Calculated properties

SrReN3 (strontium rhenium nitride) (space group C2/c, monoclinic)
functional: DFT-r2SCAN
cell volume: 675.6 Å³
number of formula units Z: 8

MnCuZnP2 (manganese copper zinc phosphide) (space group P3m1, trigonal)
functional: r2SCAN+rVV10
cell volume: 76.40 Å³
number of formula units Z: 1

elpasolite Cs2NaGdCl6
functional: DFT-r2SCAN
cell volume (40 atoms): 1262 Å³

Ni5Se8 (nickel selenide) (space group F-43m, cubic)
functional: r2SCAN+rVV10
cell volume: 950.6 Å³
number of formula units Z: 4
volume per atom: 18.28 Å³

In4SnSe4 (indium tin selenide) (space group Pa-3, cubic)
functional: DFT-HSE06
cell volume (72 atoms): 2165 Å³

Mg-Y-Cu compound MgYCu (space group P-62m, hexagonal)
functional: DFT-r2SCAN
cell volume: 191.7 Å³
number of formula units Z: 3

Ga2As2Se3Te3 (space group P2/m, monoclinic)
functional: rVV10
cell volume: 262.6 Å³
number of formula units Z: 1

Ga3AlSb4 (gallium aluminum antimonide) (space group Amm2, orthorhombic)
functional: DFT-r2SCAN
cell volume: 464.8 Å³
number of atoms in the cell: 16
volume per atom: 29.05 Å³

Y3ZnS2 (space group Cmcm)
functional: DFT-r2SCAN
cell volume (Z = 4): 526.8 Å³
volume per atom: 21.95 Å³

Sc4Al3N7 (space group C2/m)
functional: DFT-r2SCAN
cell volume (28 atoms): 283.5 Å³

Sr2Pt2InSi (strontium platinum indium silicide) (space group P4mm, tetragonal)
functional: DFT-PBEsol
cell volume: 146.7 Å³
number of atoms in the cell: 6

Mn-In compound MnIn2 (space group P4/mmm, tetragonal)
functional: DFT-r2SCAN
cell volume (Z = 1): 68.23 Å³
volume per atom: 22.74 Å³

Zr-Au-In compound ZrAuIn (space group P63/mmc, hexagonal)
functional: PET-OMAD-S (machine-learned potential)
cell volume: 119.2 Å³
number of atoms in the cell: 6
volume per atom: 19.87 Å³

Hf-W-Pb compound Hf2WPb (space group P4/mmm, tetragonal)
functional: DFT-PBEsol
cell volume (4 atoms): 80.04 Å³

CoFe2N3 (cobalt iron nitride) (space group Imm2, orthorhombic)
functional: DFT-r2SCAN
cell volume (Z = 2): 126.1 Å³
volume per atom: 10.51 Å³

MgZnO2 (space group P3m1)
functional: DFT-PBEsol
cell volume (8 atoms): 94.90 Å³